Q: What does DFT (r2SCAN) give for tetragonal Ba4Mg3Ga in P4/mmm?
A: The Ba 5p orbital occupancy per atom is 6.0, the normalized first moment of the occupied Ba 5p projected density of states about EF is -14.15 eV, the Ga 4s orbital occupancy per atom is 1.8, the normalized first moment of the occupied Ga 4s projected density of states about EF is -5.52 eV, the Ga 4p orbital occupancy per atom is 2.8 and the normalized first moment of the occupied Ga 4p projected density of states about EF is -0.88 eV.

Q: What does DFT (r2SCAN) give for β-FeP4?
A: The Fe 3d orbital occupancy per atom is 7.1, the VBM-referenced center of mass of the occupied Fe 3d partial DOS is -1.70 eV, the P 3p orbital occupancy per atom is 3.4 and the VBM-referenced center of mass of the occupied P 3p partial DOS is -4.68 eV.

Q: What does DFT (r2SCAN) give for Zr2PtCu in P21/m?
A: The Zr 4d orbital occupancy per atom is 3.1, the normalized first moment of the occupied Zr 4d projected density of states about EF is -2.43 eV, the Pt 5d orbital occupancy per atom is 8.8, the normalized first moment of the occupied Pt 5d projected density of states about EF is -4.39 eV, the Cu 3d orbital occupancy per atom is 9.6 and the normalized first moment of the occupied Cu 3d projected density of states about EF is -3.57 eV.

Task: estimate the DFT (r2SCAN) result for tetragonal Y2NiPtC in P4/mmm.
Answer: Y 4d orbital occupancy per atom 2.0, normalized first moment of the occupied Y 4d projected density of states about EF -2.89 eV, Ni 3d orbital occupancy per atom 8.7, normalized first moment of the occupied Ni 3d projected density of states about EF -2.52 eV, Pt 5d orbital occupancy per atom 9.1 and normalized first moment of the occupied Pt 5d projected density of states about EF -3.15 eV

Task: estimate the DFT (r2SCAN) result for tetragonal Rb2Cu2CrS4 in P42/mcm.
Answer: S 3p orbital occupancy per atom 4.9 and VBM-referenced center of mass of the occupied S 3p partial DOS -3.71 eV

Q: What does DFT (r2SCAN) give for orthorhombic VFeNiRh in Pmmm?
A: The V 3d orbital occupancy per atom is 3.9, the normalized first moment of the occupied V 3d projected density of states about EF is -2.45 eV, the Fe 3d orbital occupancy per atom is 6.6, the normalized first moment of the occupied Fe 3d projected density of states about EF is -3.22 eV, the Ni 3d orbital occupancy per atom is 8.8 and the normalized first moment of the occupied Ni 3d projected density of states about EF is -2.19 eV.

Task: estimate the DFT (r2SCAN) result for monoclinic Nb4W2Ga3C3 in C2/c.
Answer: Nb 4d orbital occupancy per atom 4.1, normalized first moment of the occupied Nb 4d projected density of states about EF -3.49 eV, W 5d orbital occupancy per atom 4.9, normalized first moment of the occupied W 5d projected density of states about EF -3.77 eV, Ga 4s orbital occupancy per atom 1.1 and normalized first moment of the occupied Ga 4s projected density of states about EF -6.89 eV

Q: What does DFT (r2SCAN) give for tetragonal CoPdAs in P4/nmm?
A: The As 4p orbital occupancy per atom is 3.6 and the normalized first moment of the occupied As 4p projected density of states about EF is -5.32 eV.

Q: What does r2SCAN+rVV10 give for cubic Ga3Se4 in P-43m?
A: The Ga 4s orbital occupancy per atom is 1.2, the normalized first moment of the occupied Ga 4s projected density of states about EF is -8.26 eV, the Ga 4p orbital occupancy per atom is 1.6, the Se 4p orbital occupancy per atom is 4.3 and the normalized first moment of the occupied Se 4p projected density of states about EF is -4.84 eV.

Q: What does DFT (r2SCAN) give for cubic MgPdAuSn in F-43m?
A: The Pd 4d orbital occupancy per atom is 9.6, the normalized first moment of the occupied Pd 4d projected density of states about EF is -3.17 eV, the Au 5d orbital occupancy per atom is 9.7, the normalized first moment of the occupied Au 5d projected density of states about EF is -5.47 eV, the Sn 5s orbital occupancy per atom is 1.6 and the normalized first moment of the occupied Sn 5s projected density of states about EF is -8.02 eV.

Task: estimate the r2SCAN+rVV10 result for orthorhombic Nd3Bi7 in Immm.
Answer: Nd 5d orbital occupancy per atom 2.2, normalized first moment of the occupied Nd 5d projected density of states about EF -1.79 eV, Bi 6s orbital occupancy per atom 1.8, normalized first moment of the occupied Bi 6s projected density of states about EF -10.49 eV, Bi 6p orbital occupancy per atom 3.3 and normalized first moment of the occupied Bi 6p projected density of states about EF -2.09 eV

Task: estimate the DFT (r2SCAN) result for orthorhombic RbVO2(SO4) in P212121.
Answer: Rb 4p orbital occupancy per atom 6.0, VBM-referenced center of mass of the occupied Rb 4p partial DOS -7.88 eV, V 3d orbital occupancy per atom 2.9, VBM-referenced center of mass of the occupied V 3d partial DOS -3.18 eV, S 3p orbital occupancy per atom 1.2 and VBM-referenced center of mass of the occupied S 3p partial DOS -5.91 eV

Task: estimate the DFT (r2SCAN) result for Ni5SnB in P4/mmm.
Answer: Ni 3d orbital occupancy per atom 8.9, normalized first moment of the occupied Ni 3d projected density of states about EF -1.82 eV, Sn 5s orbital occupancy per atom 1.4, normalized first moment of the occupied Sn 5s projected density of states about EF -8.78 eV, Sn 5p orbital occupancy per atom 3.0 and normalized first moment of the occupied Sn 5p projected density of states about EF -4.52 eV

Q: What does r2SCAN+rVV10 give for orthorhombic KSnBr3 in Cmcm?
A: The K 3p orbital occupancy per atom is 6.0, the VBM-referenced center of mass of the occupied K 3p partial DOS is -13.28 eV, the Sn 5s orbital occupancy per atom is 2.0, the VBM-referenced center of mass of the occupied Sn 5s partial DOS is -5.25 eV, the Sn 5p orbital occupancy per atom is 1.4 and the Br 4p orbital occupancy per atom is 5.5.

Task: estimate the r2SCAN+rVV10 result for KInHfTe3 in P21/m.
Answer: K 3p orbital occupancy per atom 6.0, VBM-referenced center of mass of the occupied K 3p partial DOS -14.95 eV, In 5s orbital occupancy per atom 1.8, VBM-referenced center of mass of the occupied In 5s partial DOS -3.66 eV, In 5p orbital occupancy per atom 1.3 and Hf 5d orbital occupancy per atom 2.7

Q: What does DFT (r2SCAN) give for orthorhombic Mg3InSn2 in Cmmm?
A: The In 5s orbital occupancy per atom is 1.5, the normalized first moment of the occupied In 5s projected density of states about EF is -5.42 eV, the In 5p orbital occupancy per atom is 2.7, the normalized first moment of the occupied In 5p projected density of states about EF is -3.22 eV, the Sn 5s orbital occupancy per atom is 1.7 and the normalized first moment of the occupied Sn 5s projected density of states about EF is -7.18 eV.

Task: estimate the DFT (r2SCAN) result for Ba4Ge5Si2 in P2/m.
Answer: Si 3p orbital occupancy per atom 3.2 and normalized first moment of the occupied Si 3p projected density of states about EF -3.55 eV

Q: What does DFT (r2SCAN) give for ScSn2 in Cmmm?
A: The Sc 3d orbital occupancy per atom is 1.9, the normalized first moment of the occupied Sc 3d projected density of states about EF is -1.76 eV, the Sn 5s orbital occupancy per atom is 1.5, the normalized first moment of the occupied Sn 5s projected density of states about EF is -7.32 eV, the Sn 5p orbital occupancy per atom is 2.8 and the normalized first moment of the occupied Sn 5p projected density of states about EF is -3.05 eV.

Q: What does r2SCAN+rVV10 give for ottemannite Sn2S3?
A: The Sn 5s orbital occupancy per atom is 1.5, the VBM-referenced center of mass of the occupied Sn 5s partial DOS is -6.54 eV, the Sn 5p orbital occupancy per atom is 1.8, the S 3p orbital occupancy per atom is 4.6 and the VBM-referenced center of mass of the occupied S 3p partial DOS is -3.01 eV.

Q: What does DFT (r2SCAN) give for TiNi4Ir in F-43m?
A: The Ti 3d orbital occupancy per atom is 2.9, the normalized first moment of the occupied Ti 3d projected density of states about EF is -2.33 eV, the Ni 3d orbital occupancy per atom is 8.8, the normalized first moment of the occupied Ni 3d projected density of states about EF is -2.18 eV, the Ir 5d orbital occupancy per atom is 8.1 and the normalized first moment of the occupied Ir 5d projected density of states about EF is -2.96 eV.

Q: What does r2SCAN+rVV10 give for monoclinic Tl2YAcSe4 in P2/m?
A: The Tl 6s orbital occupancy per atom is 1.9, the VBM-referenced center of mass of the occupied Tl 6s partial DOS is -4.71 eV, the Tl 6p orbital occupancy per atom is 0.9, the Y 4d orbital occupancy per atom is 1.7, the Ac 6d orbital occupancy per atom is 1.8 and the Ac 5f orbital occupancy per atom is 0.4.

Q: What does DFT (r2SCAN) give for tetragonal RhPdCu6 in P4/mmm?
A: The Rh 4d orbital occupancy per atom is 8.7, the normalized first moment of the occupied Rh 4d projected density of states about EF is -2.10 eV, the Pd 4d orbital occupancy per atom is 9.5, the normalized first moment of the occupied Pd 4d projected density of states about EF is -2.97 eV, the Cu 3d orbital occupancy per atom is 9.8 and the normalized first moment of the occupied Cu 3d projected density of states about EF is -2.54 eV.

Task: estimate the DFT (r2SCAN) result for orthorhombic DyAlGe in Cmcm.
Answer: Dy 5d orbital occupancy per atom 2.3, normalized first moment of the occupied Dy 5d projected density of states about EF -2.44 eV, Al 3p orbital occupancy per atom 2.0, normalized first moment of the occupied Al 3p projected density of states about EF -3.93 eV, Ge 4s orbital occupancy per atom 1.3 and normalized first moment of the occupied Ge 4s projected density of states about EF -8.78 eV

Q: What does DFT (r2SCAN) give for orthorhombic LaWB4 in Pbam?
A: The B 2p orbital occupancy per atom is 2.5 and the VBM-referenced center of mass of the occupied B 2p partial DOS is -3.91 eV.

Task: estimate the r2SCAN+U+rVV10 result for tetragonal (NH4)2VO(P2O7) in P4bm.
Answer: N 2p orbital occupancy per atom 4.2, VBM-referenced center of mass of the occupied N 2p partial DOS -8.19 eV, H 1s orbital occupancy per atom 0.5, VBM-referenced center of mass of the occupied H 1s partial DOS -8.37 eV, V 3d orbital occupancy per atom 3.0 and VBM-referenced center of mass of the occupied V 3d partial DOS -3.40 eV

Q: What does r2SCAN+rVV10 give for triclinic C13H15F5OZn in P-1?
A: The O 2p orbital occupancy per atom is 5.1, the VBM-referenced center of mass of the occupied O 2p partial DOS is -3.04 eV, the F 2p orbital occupancy per atom is 5.3 and the VBM-referenced center of mass of the occupied F 2p partial DOS is -5.86 eV.

Q: What does DFT (r2SCAN) give for orthorhombic LuIrGe in Pnma?
A: The Ge 4s orbital occupancy per atom is 1.3, the normalized first moment of the occupied Ge 4s projected density of states about EF is -9.67 eV, the Ge 4p orbital occupancy per atom is 2.9 and the normalized first moment of the occupied Ge 4p projected density of states about EF is -3.87 eV.

Task: estimate the r2SCAN+U result for triclinic MnIn2F6 in P-1.
Answer: F 2p orbital occupancy per atom 5.6 and VBM-referenced center of mass of the occupied F 2p partial DOS -4.53 eV

Q: What does DFT (r2SCAN) give for tetragonal La2Rh4PtAs3 in P-4m2?
A: The La 5d orbital occupancy per atom is 2.1, the normalized first moment of the occupied La 5d projected density of states about EF is -2.94 eV, the La 4f orbital occupancy per atom is 0.2, the normalized first moment of the occupied La 4f projected density of states about EF is -1.84 eV, the Rh 4d orbital occupancy per atom is 8.3 and the normalized first moment of the occupied Rh 4d projected density of states about EF is -2.73 eV.

Q: What does DFT (r2SCAN) give for tetragonal Ca2NiRh4As3 in P-4m2?
A: The As 4p orbital occupancy per atom is 3.7 and the normalized first moment of the occupied As 4p projected density of states about EF is -4.48 eV.

Q: What does DFT (r2SCAN) give for La5Cu2Sb in I4/mcm?
A: The Sb 5s orbital occupancy per atom is 1.5, the normalized first moment of the occupied Sb 5s projected density of states about EF is -9.39 eV, the Sb 5p orbital occupancy per atom is 3.7 and the normalized first moment of the occupied Sb 5p projected density of states about EF is -2.69 eV.

Task: estimate the DFT (r2SCAN) result for trigonal Co2RuIr2 in P-3m1.
Answer: Co 3d orbital occupancy per atom 7.7, normalized first moment of the occupied Co 3d projected density of states about EF -2.76 eV, Ru 4d orbital occupancy per atom 7.2, normalized first moment of the occupied Ru 4d projected density of states about EF -3.35 eV, Ir 5d orbital occupancy per atom 7.9 and normalized first moment of the occupied Ir 5d projected density of states about EF -3.85 eV